Calculated properties

Task: estimate the r²SCAN+rVV10 result for MgGe64 [P-43m].
Answer: elongation of the equilibrium shape 1, flatness of the equilibrium shape 1, mean surface energy of the equilibrium shape 1.124 J/m², formation energy of a 5 nm particle 0.230 eV per atom and sphericity of the equilibrium shape 0.98

Task: estimate the DFT (r2SCAN) result for NaLiSr4Co16Al12Si4 [P4mm].
Answer: elongation of the equilibrium shape 1, flatness of the equilibrium shape 5.79, share of the equilibrium shape on its main form of face 74 %, mean surface energy of the equilibrium shape 0.63 J/m² and formation energy of a 5 nm particle -0.318 eV per atom